DFT results

crystal & symmetry & method & result \\
\hline
CaAuZn4 & Cmcm & r²SCAN & DOS at the Fermi level (SOC included) 0.44 per eV per atom \\
CuFe5(PO4)6 & R3 & r²SCAN+U & mean Bader basin volume V_Bader of Cu 7.8 Å3; mean Bader basin volume V_Bader of Fe 7.9 Å3; mean Bader basin volume V_Bader of P 2.8 Å3; mean Bader basin volume V_Bader of O 14.8 Å3 \\